{"compound": "TiNi4Ga", "space_group": "F-43m", "method": "DFT (PBEsol)", "electronic density of states near the Fermi level (within about 0.2 eV) [states/eV per atom]": 0.883, "shear modulus (VRH average) [GPa]": 81.62, "Hill-averaged Young's modulus [GPa]": 215.3, "C11 [GPa]": 274.8, "C12 [GPa]": 160.5, "C44 [GPa]": 103.6}
{"compound": "(10-11)-oriented Cr8 Ru5 surface", "space_group": "R-3m", "system": "11.8 Å film", "method": "DFT (r2SCAN)", "electronic density of states near the Fermi level (within about 0.2 eV) [states/eV per atom]": 1.072}
{"compound": "Al4 Sc1 V2", "space_group": "I4/mmm", "system": "at 8 GPa", "method": "DFT (LDA)", "electronic density of states near the Fermi level (within about 0.2 eV) [states/eV per atom]": 0.526}
{"compound": "(110)-oriented Ga1 Nb1 Pd1 surface", "space_group": "I4mm", "system": "8.2 Å film", "method": "TM", "electronic density of states near the Fermi level (within about 0.2 eV) [states/eV per atom]": 0.675}